Simulation summary

crystal	symmetry	theory	remark	result
As₃SbSn₂Zn₂	C2	r2SCAN+SOC	The undoped crystal's own electrons and holes change the coefficient by 10 μV/K or more up to 10¹⁸ per cm³ at 300 K, up to 10¹⁹ at 600 K and up to 10¹⁹ at 900 K, and the second set's often at heavier doping and lower temperature too. Those values, of which some even have their sign reversed, hang on the gap, and on giving electrons and holes the same relaxation time. r2SCAN usually makes a gap too narrow. HSE06 gives these bands a gap of 0.46 eV	lowest principal conductivity over scattering time at 300 K without doping 0.072 ×10¹⁸ per Ω m s; lowest principal conductivity over scattering time at 600 K without doping 0.40 ×10¹⁸ per Ω m s; lowest principal conductivity over scattering time at 900 K without doping 0.99 ×10¹⁸ per Ω m s
Ba₂O₃Pt	Immm	r2SCAN+SOC	The undoped crystal's own electrons and holes change the coefficient by 10 μV/K or more up to 10¹⁸ per cm³ at 300 K, up to 10²⁰ at 600 K and up to 10²⁰ at 900 K, and the second set's often at heavier doping and lower temperature too. Those values, of which some even have their sign reversed, hang on the gap, and on giving electrons and holes the same relaxation time. r2SCAN usually makes a gap too narrow. HSE06 gives these bands a gap of 1.71 eV	intrinsic a-axis conductivity per unit relaxation time (σa/τ) at T = 300 K 0.00054 ×10¹⁸ per Ω m s; intrinsic a-axis conductivity per unit relaxation time (σa/τ) at T = 600 K 0.056 ×10¹⁸ per Ω m s; intrinsic a-axis conductivity per unit relaxation time (σa/τ) at T = 900 K 0.27 ×10¹⁸ per Ω m s; σbb/τ at zero doping and T = 300 K 0.011 ×10¹⁸ per Ω m s; σbb/τ at zero doping and T = 600 K 1.4 ×10¹⁸ per Ω m s; σbb/τ at zero doping and T = 900 K 8.7 ×10¹⁸ per Ω m s
Cu3POSe3	Cm	r2SCAN+SOC	The undoped crystal's own electrons and holes change the coefficient by 10 μV/K or more up to 10¹⁸ per cm³ at 600 K and up to 10¹⁹ at 900 K, and the second set's often at heavier doping and lower temperature too. Those values, of which some even have their sign reversed, hang on the gap, and on giving electrons and holes the same relaxation time. r2SCAN usually makes a gap too narrow. HSE06 gives these bands a gap of 1.28 eV	intrinsic σ/τ along the most conductive axis at 300 K 0.00012 ×10¹⁸ per Ω m s; intrinsic σ/τ along the most conductive axis at 600 K 0.044 ×10¹⁸ per Ω m s; intrinsic σ/τ along the most conductive axis at 900 K 0.45 ×10¹⁸ per Ω m s; undoped electrical conductivity over relaxation time along the second principal axis at 300 K 6e-05 ×10¹⁸ per Ω m s; undoped electrical conductivity over relaxation time along the second principal axis at 600 K 0.020 ×10¹⁸ per Ω m s; undoped electrical conductivity over relaxation time along the second principal axis at 900 K 0.18 ×10¹⁸ per Ω m s
AsCd₂Sb₃Sn₂	C2	r2SCAN+SOC	The undoped crystal's own electrons and holes change the coefficient by 10 μV/K or more up to 10¹⁹ per cm³ at 300 K, up to 10¹⁹ at 600 K and up to 10²⁰ at 900 K, and the second set's often at heavier doping and lower temperature too. Those values, of which some even have their sign reversed, hang on the gap, and on giving electrons and holes the same relaxation time. r2SCAN usually makes a gap too narrow. HSE06 gives these bands a gap of 0.04 eV	lowest principal conductivity over scattering time at 300 K without doping 0.33 ×10¹⁸ per Ω m s; lowest principal conductivity over scattering time at 600 K without doping 1.0 ×10¹⁸ per Ω m s; lowest principal conductivity over scattering time at 900 K without doping 2.2 ×10¹⁸ per Ω m s
Ca2ZnAsN	P21/m	r2SCAN+SOC	The undoped crystal's own electrons and holes change the coefficient by 10 μV/K or more up to 10¹⁸ per cm³ at 900 K, and the second set's often at heavier doping and lower temperature too. Those values hang on the gap, and on giving electrons and holes the same relaxation time. r2SCAN usually makes a gap too narrow. HSE06 gives these bands a gap of 1.45 eV	undoped electrical conductivity over relaxation time at 600 K 0.00064 ×10¹⁸ per Ω m s; undoped electrical conductivity over relaxation time at 900 K 0.031 ×10¹⁸ per Ω m s
CdTe₂Zn	P3m1	r2SCAN+SOC	-	intrinsic a-axis conductivity per unit relaxation time (σa/τ) at T = 600 K 0.00014 ×10¹⁸ per Ω m s; intrinsic a-axis conductivity per unit relaxation time (σa/τ) at T = 900 K 0.0072 ×10¹⁸ per Ω m s; σc/τ (undoped, 600 K) 0.00011 ×10¹⁸ per Ω m s; σc/τ (undoped, 900 K) 0.0055 ×10¹⁸ per Ω m s
Ba2BiInSe5	Cmc21	r2SCAN+SOC	-	intrinsic a-axis conductivity per unit relaxation time (σa/τ) at T = 900 K 0.0039 ×10¹⁸ per Ω m s; σbb/τ at zero doping and T = 900 K 0.00029 ×10¹⁸ per Ω m s; σc/τ (undoped, 900 K) 0.0014 ×10¹⁸ per Ω m s
La₂O₄Pt	Cmce	r2SCAN+SOC	The undoped crystal's own electrons and holes change the coefficient by 10 μV/K or more up to 10¹⁸ per cm³ at 600 K and up to 10²⁰ at 900 K, and the second set's often at heavier doping and lower temperature too. Those values, of which some even have their sign reversed, hang on the gap, and on giving electrons and holes the same relaxation time. r2SCAN usually makes a gap too narrow. HSE06 gives these bands a gap of 1.76 eV	undoped electrical conductivity over relaxation time at 600 K 0.014 ×10¹⁸ per Ω m s; undoped electrical conductivity over relaxation time at 900 K 0.26 ×10¹⁸ per Ω m s
InK₂NaP₂	Ibam	r2SCAN+SOC	-	intrinsic a-axis conductivity per unit relaxation time (σa/τ) at T = 900 K 0.00031 ×10¹⁸ per Ω m s; σbb/τ at zero doping and T = 900 K 0.00024 ×10¹⁸ per Ω m s; σc/τ (undoped, 900 K) 0.00034 ×10¹⁸ per Ω m s
AuSe₃SrY	P2₁/m	HSE06+SOC	-	intrinsic σ/τ along the most conductive axis at 600 K 0.0015 ×10¹⁸ per Ω m s; intrinsic σ/τ along the most conductive axis at 900 K 0.048 ×10¹⁸ per Ω m s; undoped electrical conductivity over relaxation time along the second principal axis at 600 K 0.00097 ×10¹⁸ per Ω m s; undoped electrical conductivity over relaxation time along the second principal axis at 900 K 0.033 ×10¹⁸ per Ω m s; lowest principal conductivity over scattering time at 600 K without doping 6.2e-05 ×10¹⁸ per Ω m s; lowest principal conductivity over scattering time at 900 K without doping 0.0015 ×10¹⁸ per Ω m s
AgIn₃Sb₂Te₂	P4̄m2	r2SCAN+SOC	The undoped crystal's own electrons and holes change the coefficient by 10 μV/K or more up to 10¹⁹ per cm³ at 300 K, up to 10¹⁹ at 600 K and up to 10²⁰ at 900 K, and the second set's often at heavier doping and lower temperature too. Those values, of which some even have their sign reversed, hang on the gap, and on giving electrons and holes the same relaxation time. r2SCAN usually makes a gap too narrow. HSE06 gives these bands a gap of 0.27 eV	undoped electrical conductivity over relaxation time at 300 K 0.33 ×10¹⁸ per Ω m s; undoped electrical conductivity over relaxation time at 600 K 0.99 ×10¹⁸ per Ω m s; undoped electrical conductivity over relaxation time at 900 K 2.0 ×10¹⁸ per Ω m s
B20 GeRu	P2₁3	r2SCAN+SOC	The undoped crystal's own electrons and holes change the coefficient by 10 μV/K or more up to 10²⁰ per cm³ at 300 K, up to 10²¹ at 600 K and up to 10²¹ at 900 K, and the second set's often at heavier doping and lower temperature too. Those values, of which some even have their sign reversed, hang on the gap, and on giving electrons and holes the same relaxation time. HSE06 gives these bands a gap of 0.52 eV	undoped electrical conductivity over relaxation time at 300 K 1.4 ×10¹⁸ per Ω m s; undoped electrical conductivity over relaxation time at 600 K 8.8 ×10¹⁸ per Ω m s; undoped electrical conductivity over relaxation time at 900 K 19 ×10¹⁸ per Ω m s